Calculated properties

Calculations on Na3Sr3AlAs4 (No. 186) with r²SCAN+rVV10 yield a hull distance of 0.0 meV per atom, a cohesive energy of 3.34 eV per atom and a ρ of 3.66 g/cm³.